Calculated properties

Within DFT-PBEsol, orthorhombic platinum silicide is found to have a unit cell volume (Z = 4) of 119.1 Å³ and a volume per atom of 14.89 Å³.

ScGe$_{2}$TaO$_{8}$ (I$\bar{4}$m2) was studied in PET-OMat-S (machine-learned potential), where its volume of the unit cell (24 atoms) equals 276.3 Å³.

C$_{6}$H$_{9}$BBr$_{3}$P (P2$_{1}$/c) was studied in r²SCAN+rVV10, where its unit cell volume equals 1090 Å³, its number of formula units Z equals 4 and its volume per atom equals 13.63 Å³.

Ca9In4 (I4/m) was studied in DFT-PBEsol, where its unit cell volume equals 826.1 Å³ and its number of atoms in the cell equals 26.

Within DFT-r2SCAN, RbAgRu2O8 (C2/m) is found to have a unit cell volume (Z = 2) of 414.2 Å³.

Zn$_{3}$S$_{2}$Se (P3m1) was studied in PET-OMat-S (machine-learned potential), where its unit cell volume equals 255.7 Å³, its number of atoms in the cell equals 12 and its volume per atom equals 21.31 Å³.

Within PET-OMat-S (machine-learned potential), Ti$_{3}$MoRu$_{4}$ (P4/mmm) is found to have a unit cell volume of 117.3 Å³ and a number of atoms in the cell of 8.

Within WC, Na$_{2}$InAlSe$_{4}$ (I$\bar{4}$) (remark: doubtful: it relaxed to a cell whose proportions differ from the given one's by over 8%) is found to have a unit-cell volume of 447.6 Å³ and a number of formula units Z of 2.

Within DFT-PBEsol, AcNiSi$_{3}$ (I4mm) is found to have a unit cell volume (Z = 2) of 174.8 Å³.

RuPt7 (Fm-3m) was studied in DFT (LDA), where its cell volume equals 465.6 Å³ and its number of formula units Z equals 4.

half-Heusler MgAuSn was studied in DFT (LDA), where its unit-cell volume equals 256.0 Å³ and its number of formula units Z equals 4.

SbICl2F6 (P2/c) was studied in r²SCAN+D4, where its volume of the unit cell equals 386.0 Å³, its number of formula units Z equals 2 and its volume per atom equals 19.30 Å³.